Calculated properties

We ran r2SCAN+rVV10 on monoclinic Ba<sub>2</sub>IN<sub>2</sub> (C2/c) and found that its electric field gradient V<sub>zz</sub> at Ba is 4.20 ×10²¹ V/m², its η<sub>Q</sub>(Ba) is 0.90, its magnitude of e²qQ/h at the Ba site is 24.0 MHz, its highest pure quadrupole resonance frequency of barium is 13.5 MHz, its electric field gradient V<sub>zz</sub> at N is -4.74 ×10²¹ V/m² and its η<sub>Q</sub>(N) is 0.52. When hexagonal Co<sub>3</sub>Ge<sub>2</sub>Y (P6/mmm) is calculated with r²SCAN, the electric field gradient V<sub>zz</sub> at Y is 2.62 ×10²¹ V/m², the η<sub>Q</sub>(Y) is 0.00, the electric field gradient V<sub>zz</sub> at Co is -2.81 ×10²¹ V/m², the η<sub>Q</sub>(Co) is 0.26, the magnitude of e²qQ/h at the Co site is 28.5 MHz and the highest pure quadrupole resonance frequency of cobalt is 6.08 MHz. When HfTiTe3 (P21/m) is calculated with r2SCAN+rVV10, the electric field gradient V<sub>zz</sub> at Hf is -11.7 ×10²¹ V/m², the η<sub>Q</sub>(Hf) is 0.14, the magnitude of e²qQ/h at the Hf site is 951 MHz, the highest pure quadrupole resonance frequency of hafnium is 203 MHz, the electric field gradient V<sub>zz</sub> at Ti is -2.82 ×10²¹ V/m² and the η<sub>Q</sub>(Ti) is 0.46. We ran r²SCAN on cubic ScW<sub>2</sub> (Fd-3m) and found that its electric field gradient V<sub>zz</sub> at Sc is 0.00 ×10²¹ V/m², its electric field gradient V<sub>zz</sub> at W is -20.2 ×10²¹ V/m² and its η<sub>Q</sub>(W) is 0.00. When hexagonal CCrTi (P-62m) is calculated with r²SCAN, the electric field gradient V<sub>zz</sub> at Ti is -1.03 ×10²¹ V/m², the η<sub>Q</sub>(Ti) is 0.75, the magnitude of e²qQ/h at the Ti site is 6.12 MHz, the highest pure quadrupole resonance frequency of titanium is 1.23 MHz, the electric field gradient V<sub>zz</sub> at Cr is 2.83 ×10²¹ V/m² and the η<sub>Q</sub>(Cr) is 0.03. When monoclinic C<sub>10</sub>H<sub>20</sub>Cl<sub>2</sub>N<sub>4</sub>Pd (P2<sub>1</sub>/c) is calculated with r2SCAN+rVV10, the electric field gradient V<sub>zz</sub> at Cl is 17.9 ×10²¹ V/m², the η<sub>Q</sub>(Cl) is 0.19, the magnitude of e²qQ/h at the Cl site is 35.3 MHz and the highest pure quadrupole resonance frequency of chlorine is 17.8 MHz. We ran r²SCAN on orthorhombic ordered Hf<sub>0.5</sub>Zr<sub>0.5</sub>AsSe (Imm2) and found that its electric field gradient V<sub>zz</sub> at Hf is -8.14 ×10²¹ V/m², its η<sub>Q</sub>(Hf) is 0.57, its magnitude of e²qQ/h at the Hf site is 663 MHz, its highest pure quadrupole resonance frequency of hafnium is 137 MHz, its electric field gradient V<sub>zz</sub> at Zr is -3.14 ×10²¹ V/m² and its η<sub>Q</sub>(Zr) is 0.43. We ran r²SCAN on Ta3Ir4Ga (Pmmm) and found that its electric field gradient V<sub>zz</sub> at Ga is 5.71 ×10²¹ V/m², its η<sub>Q</sub>(Ga) is 0.62, its magnitude of e²qQ/h at the Ga site is 23.6 MHz and its highest pure quadrupole resonance frequency of gallium is 12.5 MHz.